## tetragonal Cr₂RhPt₉ (P4/mmm)
r2SCAN results
minimum chromium–platinum bond distance d_min: 2.73 Å
dNN(Pt–Pt): 2.75 Å
minimum rhodium–platinum bond distance d_min: 2.76 Å

## hexagonal BaAl₂O₄ (P6₃), barium self-interstitial, in the growth that favours it most
r2SCAN with HSE06 band edges results
remark: further charges may be stable
charge-state +2 formation energy (EF at the VB maximum): -6.78 eV

## rhombohedral LiNi₂TeO₆ (R3)
r2SCAN+U results
largest on-site spin moment (sphere-integrated): 1.67 μB

## Ca2CuSn2 (C2/m)
r2SCAN results
mean atoms-in-molecules (AIM) charge on Ca: 1.37 e
mean atoms-in-molecules (AIM) charge on Cu: -0.55 e
mean atoms-in-molecules (AIM) charge on Sn: -1.09 e

## hexagonal La₃RhCu₂In₃ (P-62m)
r2SCAN results
bulk modulus B: 69 GPa

## triclinic Sc₇IrMo₁₂O₄₈ (P1)
r2SCAN results
formation energy per atom: -2.5 eV per atom

## Ni3(BO3)2 (Pnnm), Ni migration by the vacancy mechanism, charge: 2, path: the easiest
r2SCAN+U on a learned potential's paths results
diffusion barrier: 1.73 eV

## monoclinic InGaHfF₆ (C2)
r2SCAN results
average volume per atom: 20 Å3/atom